Calculated properties

According to r2SCAN+D4, anglesite (PbSO4) (Pnma) has a unit-cell volume of 315.8 Å³ and a number of atoms in the cell of 24.
At the LC-ωPBE level, BaSrBiVO$_6$ (No. 146) shows a conventional cell volume (hexagonal axes, 30 atoms) of 449.1 Å³ and a volume per atom of 14.97 Å³.
At the r2SCAN level, CsO3Br (R3m) shows a volume of the unit cell (hexagonal axes, 15 atoms) of 302.4 Å³ and a volume per atom of 20.16 Å³.
According to PBEsol, Co$_2$CuAl$_4$ (No. 12) has a volume of the unit cell of 187.3 Å³, a number of formula units Z of 2 and a volume per atom of 13.38 Å³.
At the r2SCAN level, TiSiC$_2$ (No. 160) shows a unit cell volume (hexagonal axes, Z = 3) of 140.8 Å³.
At the r2SCAN level, SrZnOS (No. 186) shows a cell volume V (8 atoms) of 153.4 Å³ and a volume per atom of 19.17 Å³.
According to r2SCAN, AgGa$_2$Te$_3$I (No. 1) has a unit cell volume (7 atoms) of 232.8 Å³.
According to PBE, NbW (No. 65) has a volume of the conventional unit cell of 67.64 Å³ and a number of formula units Z of 2.
According to r2SCAN, Ti$_2$GaC MAX phase (No. 194) has a unit-cell volume of 108.9 Å³ and a number of formula units Z of 2.
According to MACE-MPA-0 (machine-learned potential), CdZnO$_2$ (No. 166) has a unit cell volume (hexagonal axes) of 141.8 Å³ and a number of formula units Z of 3.
At the r2SCAN level, Pd$_5$Te (No. 12) shows a volume of the unit cell of 389.5 Å³ and a number of formula units Z of 4.
At the r2SCAN+D3(BJ) level, CGa$_4$Cl$_6$O (No. 160) shows a unit cell volume (hexagonal axes) of 908.3 Å³, a number of formula units Z of 3 and a volume per atom of 25.23 Å³.
At the PBE level, Lu3Fe4Sn4 (Immm) shows a volume of the unit cell of 441.3 Å³ and a number of formula units Z of 2.
According to MACE-MPA-0 (machine-learned potential), monoclinic NiP$_2$ has a conventional cell volume (Z = 4) of 176.9 Å³.
At the PBE+D3 level, cubic SrF$_2$ shows a unit cell volume (Z = 4) of 199.6 Å³.
At the PET-OMat-S (machine-learned potential) level, Lu$_3$NiGa$_2$In$_3$ (No. 189) shows a unit-cell volume (9 atoms) of 188.2 Å³.
According to BLYP+D3(BJ), MgHg$_4$Se$_5$ (No. 119) has a unit cell volume of 562.9 Å³ and a number of formula units Z of 2.
At the HSE06 level, MgCdZnTe2Se (C2) shows a unit cell volume of 727.6 Å³ and a number of atoms in the cell of 24.
At the AM05 level, Rb$_2$PdH$_2$ (No. 139) shows a cell volume V (Z = 2) of 238.1 Å³ and a volume per atom of 23.81 Å³.
At the LDA level, rhombohedral Al4C3 (R-3m) shows a volume of the unit cell (hexagonal axes, Z = 3) of 235.3 Å³.
At the PET-OMat-S+D3(BJ) (machine-learned potential) level, Ge3N4 (P31c) shows a unit cell volume (Z = 4) of 351.3 Å³.
According to r2SCAN, Tl3Sc2VS6 (C2/m) has a volume of the conventional unit cell (24 atoms) of 540.2 Å³ and a volume per atom of 22.51 Å³.
According to r2SCAN+rVV10, ScIrS$_3$ (No. 12) has a unit cell volume of 1136 Å³, a number of atoms in the cell of 60 and a volume per atom of 18.94 Å³.
At the r2SCAN level, Mn2Co3Si (Cmmm) shows a unit-cell volume of 267.6 Å³ and a number of formula units Z of 4.
According to PBEsol, Li$_8$Be$_4$SnGe$_3$ (No. 215) has a unit cell volume of 202.4 Å³ and a number of atoms in the cell of 16.
At the PET-OMat-S (machine-learned potential) level, Mn$_3$C$_2$ (No. 167) shows a volume of the unit cell (hexagonal axes, Z = 6) of 279.8 Å³.
At the r2SCAN level, K2Nb3F9 (P-1) shows a unit cell volume of 458.9 Å³ and a number of formula units Z of 2.
According to PBEsol, YFe$_2$Si$_2$ (No. 139) has a cell volume V of 144.7 Å³ and a number of formula units Z of 2.
At the rMS-RPBEl level, NaLiHgSiSe$_4$ (No. 82) shows a unit-cell volume (16 atoms) of 437.0 Å³.
At the r2SCAN level, Ta2NbN3 (P-62m) shows a conventional cell volume (12 atoms) of 138.6 Å³.
According to r2SCAN+D3(BJ), InGaTe3 (Cmc21) has a volume of the unit cell of 644.4 Å³ and a number of formula units Z of 4.
According to r2SCAN+rVV10, Sn$_3$AsTe$_2$ (No. 15) has a cell volume V (Z = 4) of 687.6 Å³.